Simulation summary

Ag3As2O8 in No. 2 | HSE06 | magnitude of the largest Ag magnetic moment within atomic spheres: 0.45 μB | magnitude of the largest O magnetic moment within atomic spheres: 0.15 μB
Ni3Mg2O8 in No. 12, (001)-oriented surface, top layer O, then O and 2 Ni, from the bulk band edges | HSE06 | conduction band minimum below the vacuum level: 5.81 eV
Rh2Cu in No. 164 | r2SCAN | electronic DOS in a window of about ±0.2 eV centered on the Fermi energy: 1.145 states/eV per atom | average Fermi velocity: 3.935 10⁵ m/s | direction-averaged ω_p: 7.084 eV | in-plane Drude plasma frequency: 7.445 eV | ħω_p,c: 6.300 eV | direction-averaged ρλ: 5.774 10⁻¹⁶ Ω m²
SnBaCs2O4 in No. 82 | r²SCAN+rVV10 | mean Bader charge on cesium atoms: 0.83 e | mean Bader charge on barium atoms: 1.54 e | mean Bader charge on tin atoms: 2.29 e | mean Bader charge on oxygen atoms: -1.37 e